Task: estimate the r2SCAN result for BiGaZr3N2 (Imm2).
Answer: unit cell volume (Z = 4) 466.8 Å³ and volume per atom 16.67 Å³

Task: estimate the r2SCAN result for Pd3Ru3Zr4Sc2 (P-3m1).
Answer: unit cell volume 211.8 Å³ and number of formula units Z 1